## monoclinic Gd1 Mo4 O16 Rb5 (space group P2/m, no. 10)
Boltzmann equation in r2SCAN+U results
κC/(κP + κC) at T = 300 K (r2SCAN+U phonon BTE): 49.36 %
average phonon linewidth-to-frequency ratio at 300 K from the Boltzmann transport equation with r2SCAN+U: 7.71 %